First-principles data

## hexagonal La₆YPd₃ in P6₃mc
PBE results
cell volume V: 608.2 Å³
number of formula units Z: 2
volume per atom: 30.41 Å³